Calculated properties

Compound & Symmetry & System & Method & Remark & Result \\
\hline
hexagonal MoTe2 & - & native Mo interstitial & r2SCAN+rVV10 with HSE06 band edges & - & zero-phonon line (ZPL) for electron capture at q = +2 0.73 eV; lattice relaxation energy for electron capture by the +2 charge state 0.04 eV; emission peak energy for radiative electron capture in charge state +2 0.70 eV; FWHM at 300 K of the luminescence from electron capture by a centre of charge +2 0.10 eV \\
eulytite-type Bi4Ge3O12 & - & Al atom occupying a Ge lattice site & r2SCAN with HSE06 band edges & further charges may be stable & zero-phonon line (ZPL) for electron capture at q = 0 4.20 eV; lattice relaxation energy for electron capture by the 0 charge state 1.07 eV; mean phonon energy of the q → q − 1 electron-capture transition with q = 0 49 meV; Huang–Rhys factor S (lower bound, electron capture, q = 0) 22.1; classical nonradiative multiphonon (NMP) barrier for electron capture in charge state 0 2.28 eV; emission peak energy for radiative electron capture in charge state 0 3.13 eV \\
AgZnPO4 & P21/c, no. 14 & Ag antisite on the Zn site & r2SCAN with HSE06 band edges & further charges may be stable & zero-phonon line (ZPL) for electron capture at q = 0 1.64 eV; lattice relaxation energy for electron capture by the 0 charge state 0.98 eV; mean phonon energy of the q → q − 1 electron-capture transition with q = 0 63 meV; classical nonradiative multiphonon (NMP) barrier for electron capture in charge state 0 0.11 eV; emission peak energy for radiative electron capture in charge state 0 0.65 eV; FWHM at 300 K of the luminescence from electron capture by a centre of charge 0 0.64 eV \\
La2As4O9 & P-1, no. 2 & O vacancy, site 2i at 0.15 0.6 0.64 & r2SCAN with HSE06 band edges & further charges may be stable & zero-phonon line (ZPL) for electron capture at q = +2 2.47 eV; classical nonradiative multiphonon (NMP) barrier for electron capture in charge state +2 0.06 eV \\
BaSr2MgSi2O8 & P-3m1, no. 164 & Li atom occupying a Sr lattice site & r2SCAN with HSE06 band edges & further charges may be stable & zero-phonon line (ZPL) for electron capture at q = 0 5.33 eV; lattice relaxation energy for electron capture by the 0 charge state 1.27 eV; mean phonon energy of the q → q − 1 electron-capture transition with q = 0 64 meV; Huang–Rhys factor S (lower bound, electron capture, q = 0) 19.7; classical nonradiative multiphonon (NMP) barrier for electron capture in charge state 0 3.25 eV; emission peak energy for radiative electron capture in charge state 0 4.06 eV \\
diamond-cubic Ge & Fd-3m & Ru on Ge's site & r2SCAN with HSE06 band edges & further charges may be stable & ZPL (h⁺ capture at q = -1) 0.53 eV; Franck-Condon shift dFC for capture of a hole by a center of charge -1 0.17 eV; mean energy of the phonons coupled to hole capture by a centre of charge -1 21 meV; lower bound on the Huang–Rhys factor S for hole capture in charge state -1 8.1; classical barrier for nonradiative hole capture in charge state -1 0.19 eV; photoluminescence peak energy for radiative recombination of a valence-band hole with the defect in charge state -1 0.36 eV \\
BiScO3 & C2/c & Zr on Sc's site, site 4e at 0 0.25 0.25 & r2SCAN with HSE06 band edges & - & ZPL (h⁺ capture at q = 0) 3.24 eV; Franck-Condon shift dFC for capture of a hole by a center of charge 0 1.50 eV; mean energy of the phonons coupled to hole capture by a centre of charge 0 31 meV; classical barrier for nonradiative hole capture in charge state 0 0.51 eV; photoluminescence peak energy for radiative recombination of a valence-band hole with the defect in charge state 0 1.74 eV; luminescence band width at 300 K for capture of a hole by the defect with charge 0 0.69 eV \\
GeAsSe & Pnna, no. 52 & Ge vacancy, site 4c at 0.25 0 0.23 & hybrid DFT (HSE06) & further charges may be stable & zero-phonon line (ZPL) for electron capture at q = 0 1.30 eV; lattice relaxation energy for electron capture by the 0 charge state 1.07 eV \\
K2Te3 & Pnma & As on Te's site, site 4c at 0.38 0.25 0.19 & r2SCAN+rVV10 with HSE06 band edges & further charges may be stable & ZPL (h⁺ capture at q = -1) 0.93 eV; Franck-Condon shift dFC for capture of a hole by a center of charge -1 0.25 eV; mean energy of the phonons coupled to hole capture by a centre of charge -1 15 meV; lower bound on the Huang–Rhys factor S for hole capture in charge state -1 16.3; classical barrier for nonradiative hole capture in charge state -1 0.47 eV; photoluminescence peak energy for radiative recombination of a valence-band hole with the defect in charge state -1 0.68 eV \\
Rb2Te3 & Pnma, no. 62 & Te vacancy, site 4c at 0.24 0.25 0.78 & r2SCAN+rVV10 with HSE06 band edges & further charges may be stable & ZPL (h⁺ capture at q = -2) 0.89 eV; Franck-Condon shift dFC for capture of a hole by a center of charge -2 0.29 eV; mean energy of the phonons coupled to hole capture by a centre of charge -2 9 meV; lower bound on the Huang–Rhys factor S for hole capture in charge state -2 32.5; classical barrier for nonradiative hole capture in charge state -2 0.31 eV; photoluminescence peak energy for radiative recombination of a valence-band hole with the defect in charge state -2 0.60 eV \\
orthorhombic Sb2Se3 & Pnma, no. 62 & F atom occupying a Se lattice site, site 4c at 0.24 0.25 0.23 & r2SCAN+rVV10 with HSE06 band edges & The perfect crystal gains by a distortion that a defect or a carrier set off in another calculation, so it is probably unstable at 0 K, and these numbers are for the undistorted form & zero-phonon line (ZPL) for electron capture at q = 0 0.54 eV; lattice relaxation energy for electron capture by the 0 charge state 0.79 eV \\
BaGa2As2 & P21/c, no. 14 & O atom occupying an As lattice site, site 4e at 0.29 0.11 0.97 & r2SCAN+rVV10 with HSE06 band edges & - & ZPL (h⁺ capture at q = -2) 1.48 eV; Franck-Condon shift dFC for capture of a hole by a center of charge -2 0.39 eV; mean energy of the phonons coupled to hole capture by a centre of charge -2 18 meV; classical barrier for nonradiative hole capture in charge state -2 0.78 eV; photoluminescence peak energy for radiative recombination of a valence-band hole with the defect in charge state -2 1.10 eV; luminescence band width at 300 K for capture of a hole by the defect with charge -2 0.34 eV \\
SrZnSn(PO4)2 & P-1, no. 2 & La atom occupying a Sr lattice site & r2SCAN with HSE06 band edges & - & ZPL (h⁺ capture at q = 0) 2.81 eV; Franck-Condon shift dFC for capture of a hole by a center of charge 0 1.47 eV; mean energy of the phonons coupled to hole capture by a centre of charge 0 43 meV; lower bound on the Huang–Rhys factor S for hole capture in charge state 0 34.5; classical barrier for nonradiative hole capture in charge state 0 0.31 eV; photoluminescence peak energy for radiative recombination of a valence-band hole with the defect in charge state 0 1.34 eV \\
LiTiF5 & C2/c & Li vacancy & r2SCAN with HSE06 band edges & further charges may be stable & zero-phonon line (ZPL) for electron capture at q = 0 4.94 eV; lattice relaxation energy for electron capture by the 0 charge state 2.64 eV; mean phonon energy of the q → q − 1 electron-capture transition with q = 0 64 meV; Huang–Rhys factor S (lower bound, electron capture, q = 0) 40.9; classical nonradiative multiphonon (NMP) barrier for electron capture in charge state 0 0.50 eV; emission peak energy for radiative electron capture in charge state 0 2.30 eV \\
orthorhombic ZnSb & - & Se atom occupying a Sb lattice site & r2SCAN with HSE06 band edges & - & ZPL (h⁺ capture at q = -3) 0.33 eV; Franck-Condon shift dFC for capture of a hole by a center of charge -3 0.15 eV; mean energy of the phonons coupled to hole capture by a centre of charge -3 14 meV; lower bound on the Huang–Rhys factor S for hole capture in charge state -3 10.9; classical barrier for nonradiative hole capture in charge state -3 0.05 eV \\
ScOCl & Pmmn, no. 59 & Zr atom occupying a Sc lattice site & r2SCAN+rVV10 with HSE06 band edges & - & ZPL (h⁺ capture at q = 0) 4.81 eV; Franck-Condon shift dFC for capture of a hole by a center of charge 0 0.87 eV; mean energy of the phonons coupled to hole capture by a centre of charge 0 60 meV; lower bound on the Huang–Rhys factor S for hole capture in charge state 0 14.4; classical barrier for nonradiative hole capture in charge state 0 4.44 eV; photoluminescence peak energy for radiative recombination of a valence-band hole with the defect in charge state 0 3.94 eV \\